Computed values

Cd1 Mg2 O3 [P-3m1] | r2SCAN | separation between the STH level and the top of the valence band 1.25 eV | self-trapping energy of the hole polaron 0.39 eV | depth of the small hole polaron state localised on oxygen 1.25 eV
hexagonal La2O2S [P-3m1] | r2SCAN | separation between the STH level and the top of the valence band 0.68 eV | self-trapping energy of the hole polaron 0.127 eV